Calculated properties

Formula	Space group	Functional	Remark	Result
Sc2CoCuSn2	P3m1	r2SCAN, harmonic	-	phonon entropy at 298 K calculated with r2SCAN 203.4 J/(mol K); r2SCAN frequency of the highest-lying Γ phonon before the LO-TO correction 231 1/cm; r2SCAN most negative phonon frequency (0 if no imaginary modes) 0 1/cm; minimum optical phonon frequency at q = 0 (r2SCAN, imaginary given as negative) 101 1/cm; phonon DOS centroid (r2SCAN) 159 1/cm; zero-point energy E_ZP from r2SCAN phonons 29.6 meV/atom
MgZr2Ti	P4/mmm	DFT (r2SCAN)	-	convex hull distance ΔE_hull 18 meV/atom; cohesive energy 4.44 eV per atom; electronic DOS g(E_F) 0.87 per eV per atom; Sommerfeld constant without mass enhancement 8.16 mJ/(mol K²); density 4.88 g/cm³
Cu2Ag3In4	C2/m	DFT (r2SCAN)	-	convex hull distance ΔE_hull 93 meV/atom; cohesive energy 2.86 eV per atom; electronic DOS g(E_F) 0.29 per eV per atom; Sommerfeld constant without mass enhancement 6.21 mJ/(mol K²); density 8.53 g/cm³
La3Sn2	P4/mbm	DFT (r2SCAN)	-	convex hull distance ΔE_hull 42 meV/atom; cohesive energy 4.50 eV per atom; electronic DOS g(E_F) 0.45 per eV per atom; Sommerfeld constant without mass enhancement 5.30 mJ/(mol K²); density 6.44 g/cm³; energy of formation including the spin-orbit interaction -0.840 eV per atom
HfRh3B	Pm-3m	DFT (r2SCAN)	-	lattice vibrational entropy at 50 K 17.0 J/(mol K); lattice vibrational entropy at 100 K 57.0 J/(mol K); lattice vibrational entropy at 200 K 116.5 J/(mol K); lattice vibrational entropy at 298 K 158.0 J/(mol K); lattice vibrational entropy at 600 K 238.0 J/(mol K); lattice vibrational entropy at 1000 K 300.0 J/(mol K)
amorphous Si81Mg19 oxynitride with 9% N	-	r2SCAN+rVV10	a learned potential made the glass	vibrational entropy at 300 K 1.68 k_B per atom; E_ZPE 101 meV/atom
ordered Sn0.5Ge0.25Si0.25O2	Cmmm	PET-OMAD-S (machine-learned potential)	-	minimum optical phonon frequency ω_min at the Γ point (imaginary modes negative) 107.2 1/cm; mean linear expansion coefficient α at room temperature 4.659 10⁻⁶/K; average Grüneisen parameter at room temperature 1.072; constant-pressure heat capacity at room temperature 53.22 J/(mol K); absolute entropy at 298.15 K 45.81 J/(mol K)
Ca2LaInSe4	P2/m	r2SCAN+rVV10	-	convex hull distance ΔE_hull 117 meV/atom; cohesive energy 4.63 eV per atom; electronic DOS g(E_F) 0.04 per eV per atom; Sommerfeld constant without mass enhancement 0.64 mJ/(mol K²); density 4.79 g/cm³
CuSn co-doped with Au (2 of 10 Cu sites) and Zn (5 of 10 Sn sites)	-	DFT (r2SCAN)	it fails the test of stability	ΔV/V on formation from the elements 0.222 %; formation enthalpy -0.00815 eV/atom; ΔE vs. competing phases 0.103 eV/atom
Ti6ZnBi	Pm-3	DFT (r2SCAN)	-	convex hull distance ΔE_hull 41 meV/atom; cohesive energy 4.10 eV per atom; electronic DOS g(E_F) 1.31 per eV per atom; Sommerfeld constant without mass enhancement 24.72 mJ/(mol K²); density 6.66 g/cm³; energy of formation including the spin-orbit interaction -0.107 eV per atom
La2CuZn4Ga3	P-4m2	DFT (r2SCAN)	-	convex hull distance ΔE_hull 32 meV/atom; cohesive energy 3.11 eV per atom; electronic DOS g(E_F) 0.39 per eV per atom; Sommerfeld constant without mass enhancement 9.2 mJ/(mol K²); density 7.04 g/cm³
amorphous Hf73Al27 oxynitride with 17% N	-	r2SCAN+rVV10	a learned potential made the glass	vibrational entropy at 300 K 2.24 k_B per atom; E_ZPE 73.3 meV/atom